Within r2SCAN, Y4Rh2Zn5 [P2/m, No. 10] is found to have an electric field gradient (EFG) V_zz at rhodium nuclei of 11.6 ×10²¹ V/m² and a η_Q(Rh) of 0.81.

Within HLE16, Mg8S6TeSe [I-42m] is found to have a hole effective mass (harmonic mean over directions) of 1.115 m₀ and a median optical transition energy E_med of 7.791 eV.

Sc6As2PS3 [C2/m, No. 12] was studied in r2SCAN, where its plasma energy ħω_p equals 4.41 eV, its root-mean-square Fermi velocity equals 6.17 ×10⁵ m/s, its figure of merit ρ_0λ equals 16.3 ×10⁻¹⁶ Ω m², its lowest plasma frequency ω_p equals 4.06 eV, its largest principal plasma frequency equals 4.76 eV and its ρλ product along the best axis equals 14.4 ×10⁻¹⁶ Ω m².

Within r2SCAN, NbCr2Pt8 [Immm, No. 71] is found to have a Fermi-level density of states of 0.43 per eV per atom.

Holes in Hf2N2S [P-3m1, No. 164] was studied in HSE06+SOC, where its Seebeck coefficient at 900 K and a carrier concentration of 1e+18 cm⁻³ equals 550 μV/K, its Seebeck coefficient at 900 K and a carrier concentration of 1e+19 cm⁻³ equals 354 μV/K, its Seebeck coefficient at 900 K and a carrier concentration of 1e+20 cm⁻³ equals 176 μV/K and its Seebeck coefficient at 900 K and a carrier concentration of 1e+21 cm⁻³ equals 72 μV/K.

Y6Sb5Te [C2/m, No. 12] was studied in r2SCAN+rVV10, where its average volume per atom equals 29.5 Å³ per atom.

Mn3Fe2Sn(PO4)6 [P1] was studied in r2SCAN+U, where its m_e* (23° from a*) equals 4.2 m₀, its effective mass of electrons at an angle of 9° to [1−1−1] equals 5.6 m₀ and its effective mass of electrons at an angle of 18° to [01−1] equals 8.6 m₀.

BaSrAu [I4mm, No. 107] was studied in r2SCAN+rVV10, where its energy width ΔE of the hyperbolic window equals 0.00 eV and its avg. Im ε_inter for λ from 800 to 2500 nm equals 21.

Hf2VZn [P4/mmm, No. 123] was studied in r2SCAN, where its volume-normalised absorption cross-section of a small spherical particle in water over 400–700 nm equals 12 μm²/μm³ and its volume-normalised absorption cross-section of a small spherical particle in water over 700–1350 nm equals 5.5 μm²/μm³.

In the lab, BaBiO3 (C2/m) shows a bulk modulus of 157 GPa (high-pressure X-ray diffraction). In the lab, BaBiO3 (orthorhombic) shows a density of 7.88 g/cm³. monoclinic barium bismuth oxide [C2/m, No. 12] was studied in r2SCAN, where its shear modulus equals 46.2 GPa, its Young's modulus E equals 123 GPa, its ν equals 0.33, its density equals 7.90 g/cm^3, its hydrostatic bulk modulus equals 119 GPa and its A^U equals 0.47.

Within r2SCAN, Fe5CoGeP2 [Pm, No. 6] is found to have a shear modulus of 65 GPa and a Young's modulus E of 164 GPa.

Within r2SCAN, Sr2IrZn7 [P-4m2, No. 115] is found to have a bare intraband plasma frequency ħω_p of 4.90 eV, a lowest of the three principal unscreened plasma energies of 2.67 eV, a lowest bulk plasmon energy of 11.48 eV, a LSPR quality factor −ε′/ε″ (λ = 633 nm) of 0.95, a total solar absorptance of an opaque surface of 29 % and a VLT (10 nm film) of 33 %.

CuAs2O6 [C2/c, No. 15] was studied in r2SCAN, where its theoretical VBM–CBM gap equals 0.81 eV.

AgCu4Sn [F-43m] was studied in HSE06, where its theoretical VBM–CBM gap equals 0.00 eV.

AuAgBr6 [P312, No. 149] was studied in LDA (remark: without LO-TO splitting), where its highest-frequency Γ mode without LO–TO splitting equals 184 cm^-1.

Within r2SCAN, Y3Mg7 [C2/m] is found to have a bare intraband plasma frequency ħω_p of 3.07 eV, a lowest of the three principal unscreened plasma energies of 2.52 eV, a lowest bulk plasmon energy of 11.32 eV, a LSPR quality factor −ε′/ε″ (λ = 633 nm) of 0.32, a total solar absorptance of an opaque surface of 37 % and a VLT (10 nm film) of 27 %.